Within r²SCAN, AlCu6Mg5 (Immm, orthorhombic) is found to have a unscreened plasma energy of free electrons of 7.39 eV, a least unscreened plasma energy over polarisations of 7.02 eV, a lowest plasmon of 14.09 eV, a plasmonic quality −ε1/ε2 at 633 nm of 0.39, a sunlight absorbed by an opaque piece of 22 % and a daylight through a 10 nm film of 16 %. Ta3W2 (I4/mmm) was studied in r²SCAN, where its unscreened plasma energy of free electrons equals 7.10 eV, its least unscreened plasma energy over polarisations equals 6.06 eV, its lowest plasmon equals 23.89 eV, its sunlight absorbed by an opaque piece equals 36 %, its daylight through a 10 nm film equals 22 % and its width of hyperbolic range equals 0.00 eV. Within r²SCAN, Ge3NiSc2 (Cm, monoclinic) is found to have a unscreened plasma energy of free electrons of 3.26 eV, a least unscreened plasma energy over polarisations of 3.01 eV, a lowest plasmon of 17.11 eV, a sunlight absorbed by an opaque piece of 42 %, a daylight through a 10 nm film of 21 % and a width of hyperbolic range of 0.00 eV. CaCuGe (Pnma, orthorhombic) was studied in r²SCAN, where its unscreened plasma energy of free electrons equals 2.71 eV, its least unscreened plasma energy over polarisations equals 1.63 eV, its lowest plasmon equals 13.73 eV, its sunlight absorbed by an opaque piece equals 52 %, its daylight through a 10 nm film equals 24 % and its width of hyperbolic range equals 0.02 eV. Ca3Mg2Ag4 (C2/m) was studied in r²SCAN, where its unscreened plasma energy of free electrons equals 5.04 eV, its least unscreened plasma energy over polarisations equals 3.93 eV, its lowest plasmon equals 4.14 eV, its width of clear window above plasmon equals 0.00 eV, its plasmonic quality −ε1/ε2 at 633 nm equals 1.6 and its sunlight absorbed by an opaque piece equals 20 %. RhTiZn (P-3m1, trigonal) was studied in r²SCAN, where its unscreened plasma energy of free electrons equals 3.32 eV, its least unscreened plasma energy over polarisations equals 2.94 eV, its lowest plasmon equals 14.65 eV, its plasmonic quality −ε1/ε2 at 633 nm equals 0.09, its sunlight absorbed by an opaque piece equals 43 % and its daylight through a 10 nm film equals 25 %. Ag3BaIn2 (Cmcm, orthorhombic) was studied in r²SCAN, where its unscreened plasma energy of free electrons equals 3.51 eV, its least unscreened plasma energy over polarisations equals 2.90 eV, its lowest plasmon equals 8.99 eV, its plasmonic quality −ε1/ε2 at 633 nm equals 0.45, its sunlight absorbed by an opaque piece equals 37 % and its daylight through a 10 nm film equals 30 %. Within r²SCAN, CaGeZn11 (C2/m, monoclinic) is found to have a unscreened plasma energy of free electrons of 5.71 eV, a least unscreened plasma energy over polarisations of 5.04 eV, a lowest plasmon of 12.34 eV, a plasmonic quality −ε1/ε2 at 633 nm of 0.72, a sunlight absorbed by an opaque piece of 23 % and a daylight through a 10 nm film of 12 %. Mn3SiW2 (P6_3/mmc, hexagonal) was studied in r²SCAN, where its unscreened plasma energy of free electrons equals 1.97 eV, its least unscreened plasma energy over polarisations equals 1.82 eV, its lowest plasmon equals 23.43 eV, its sunlight absorbed by an opaque piece equals 40 %, its daylight through a 10 nm film equals 17 % and its width of hyperbolic range equals 0.00 eV. Within r²SCAN, CaCu5In (R-3m) is found to have a unscreened plasma energy of free electrons of 4.71 eV, a least unscreened plasma energy over polarisations of 4.10 eV, a lowest plasmon of 11.51 eV, a plasmonic quality −ε1/ε2 at 633 nm of 1.3, a sunlight absorbed by an opaque piece of 27 % and a daylight through a 10 nm film of 37 %. Within r²SCAN, CaIn3Sn (Cmcm, orthorhombic) is found to have a unscreened plasma energy of free electrons of 4.63 eV, a least unscreened plasma energy over polarisations of 3.17 eV, a lowest plasmon of 11.61 eV, a plasmonic quality −ε1/ε2 at 633 nm of 0.39, a sunlight absorbed by an opaque piece of 28 % and a daylight through a 10 nm film of 14 %. Within r²SCAN, SrPd4Zn8 (I4/mmm) is found to have a unscreened plasma energy of free electrons of 6.01 eV, a least unscreened plasma energy over polarisations of 4.14 eV, a lowest plasmon of 10.98 eV, a plasmonic quality −ε1/ε2 at 633 nm of 1.3, a sunlight absorbed by an opaque piece of 27 % and a daylight through a 10 nm film of 41 %. Within r²SCAN, AuMg4Sn2 (Cmmm, orthorhombic) is found to have a unscreened plasma energy of free electrons of 5.63 eV, a least unscreened plasma energy over polarisations of 4.94 eV, a lowest plasmon of 11.76 eV, a plasmonic quality −ε1/ε2 at 633 nm of 0.22, a sunlight absorbed by an opaque piece of 29 % and a daylight through a 10 nm film of 21 %. Within r²SCAN, Ag3GaLa (Cm, monoclinic) is found to have a unscreened plasma energy of free electrons of 3.51 eV, a least unscreened plasma energy over polarisations of 3.17 eV, a lowest plasmon of 10.48 eV, a plasmonic quality −ε1/ε2 at 633 nm of 0.57, a sunlight absorbed by an opaque piece of 37 % and a daylight through a 10 nm film of 32 %. Au3BiSr4 (I4/mmm, tetragonal) was studied in r²SCAN, where its unscreened plasma energy of free electrons equals 3.53 eV, its least unscreened plasma energy over polarisations equals 3.37 eV, its lowest plasmon equals 9.55 eV, its plasmonic quality −ε1/ε2 at 633 nm equals 0.27, its sunlight absorbed by an opaque piece equals 49 % and its daylight through a 10 nm film equals 31 %. Within r²SCAN, La2Rh2Al3 (C2/m) is found to have a unscreened plasma energy of free electrons of 3.73 eV, a least unscreened plasma energy over polarisations of 2.95 eV, a lowest plasmon of 13.40 eV, a plasmonic quality −ε1/ε2 at 633 nm of 0.19, a sunlight absorbed by an opaque piece of 41 % and a daylight through a 10 nm film of 28 %. La3Pd4Si4 (Immm) was studied in r²SCAN, where its unscreened plasma energy of free electrons equals 3.50 eV, its least unscreened plasma energy over polarisations equals 2.75 eV, its lowest plasmon equals 13.75 eV, its plasmonic quality −ε1/ε2 at 633 nm equals 0.10, its sunlight absorbed by an opaque piece equals 46 % and its daylight through a 10 nm film equals 45 %. MnRu2Sn (Fm-3m, cubic) was studied in r²SCAN, where its unscreened plasma energy of free electrons equals 3.74 eV, its lowest plasmon equals 21.14 eV, its sunlight absorbed by an opaque piece equals 47 %, its daylight through a 10 nm film equals 22 % and its mean interband ε2 from 800 to 2500 nm equals 24. CSiTi3 (Cmcm, orthorhombic) was studied in r²SCAN, where its unscreened plasma energy of free electrons equals 3.86 eV, its least unscreened plasma energy over polarisations equals 2.60 eV, its lowest plasmon equals 19.99 eV, its sunlight absorbed by an opaque piece equals 48 %, its daylight through a 10 nm film equals 27 % and its width of hyperbolic range equals 0.00 eV. Within r²SCAN, GaMg2RuSr (P4/mmm, tetragonal) is found to have a unscreened plasma energy of free electrons of 4.02 eV, a least unscreened plasma energy over polarisations of 3.74 eV, a lowest plasmon of 11.52 eV, an interband onset of 0.38 eV, a sunlight absorbed by an opaque piece of 59 % and a daylight through a 10 nm film of 39 %. BaCd4Pt2 (P4_2/mnm, tetragonal) was studied in r²SCAN, where its unscreened plasma energy of free electrons equals 4.79 eV, its least unscreened plasma energy over polarisations equals 4.36 eV, its lowest plasmon equals 7.89 eV, its plasmonic quality −ε1/ε2 at 633 nm equals 0.54, its sunlight absorbed by an opaque piece equals 39 % and its daylight through a 10 nm film equals 33 %. Within r²SCAN, Nb5Ta (Cmmm, orthorhombic) is found to have a unscreened plasma energy of free electrons of 8.25 eV, a least unscreened plasma energy over polarisations of 7.83 eV, a lowest plasmon of 10.37 eV, a plasmonic quality −ε1/ε2 at 633 nm of 0.11, a sunlight absorbed by an opaque piece of 31 % and a daylight through a 10 nm film of 25 %. Cu7Zr2 (C2/m, monoclinic) was studied in r²SCAN, where its unscreened plasma energy of free electrons equals 3.61 eV, its least unscreened plasma energy over polarisations equals 3.19 eV, its lowest plasmon equals 13.87 eV, its plasmonic quality −ε1/ε2 at 633 nm equals 0.40, its sunlight absorbed by an opaque piece equals 37 % and its daylight through a 10 nm film equals 26 %. Within r²SCAN+rVV10, CuLuRbSe3 (Cmcm, orthorhombic) is found to have a unscreened plasma energy of free electrons of 1.94 eV, a least unscreened plasma energy over polarisations of 0.99 eV, a lowest plasmon of 13.06 eV, a sunlight absorbed by an opaque piece of 74 %, a daylight through a 10 nm film of 85 % and a width of hyperbolic range of 0.21 eV.